Crystal, Space group, Case, Method, Remark, Result
α-germanium telluride, R3m, "Ge 3d, reference: germanium, in space group 227", r2SCAN, -, binding energy from the valence band top 29.75 eV; binding energy shift 0.39 eV; initial state part of the shift 0.47 eV; screening part of the shift -0.07 eV
H4Hg2P2BrCl, Pmm2, -, r2SCAN+D3(BJ), doubtful, hole mass (harmonic mean over directions) 0.804 m_e
K2CaSn2S4, C2/m, -, r2SCAN+rVV10, -, hole mass (along b) 0.62 m_e; hole mass (at 2° from the normal to the ab plane) 0.76 m_e; hole mass (at 2° from a) 3.3 m_e
Sc6AgTe2, P-62m, -, r2SCAN, -, hydrostatic bulk modulus 74.4 GPa
Rb2PbNp2Se6, C2/m, -, r2SCAN+rVV10, -, "electrons per atom (filled shells, Rb 4p) 6.0; band centre from the valence band top (filled shells, Rb 4p) -10.67 eV; electrons per atom (filled shells, Pb 6s) 2.0; band centre from the valence band top (filled shells, Pb 6s) -6.58 eV; electrons per atom (filled shells, Pb 6p) 1.6; electrons per atom (filled shells, Np 6d) 2.3"
ZnInAlO4, Cmcm, -, "r2SCAN, harmonic", -, top of the phonon spectrum by r2SCAN 865 cm⁻¹; lowest phonon among the waves that double the cell (negative if imaginary) by r2SCAN 67 cm⁻¹; ratio of the lowest phonon gap's upper edge to its lower (1 if there is no gap) by r2SCAN 1; root-mean-square displacement of In along one axis at 0 K by r2SCAN 0.0323 Å; mean frequency of In's vibrations by r2SCAN 176 cm⁻¹; mean force constant of In by r2SCAN 274 N/m
BaBS3, P1, -, PBEsol, -, shear modulus (Hill average) 12.99 GPa; Young's modulus (Hill average) 33.74 GPa; Poisson's ratio (Hill average) 0.298; longitudinal speed of sound in a polycrystal 3.696 km/s; transverse speed of sound in a polycrystal 1.981 km/s
YAsO3, R3m, -, r2SCAN, signs depend on the cell's orientation, piezoelectric strain coefficient (d15) -11.9 pC/N; piezoelectric strain coefficient (d22) 5.1 pC/N; piezoelectric strain coefficient (d31) -2.0 pC/N; piezoelectric strain coefficient (d33) 5.3 pC/N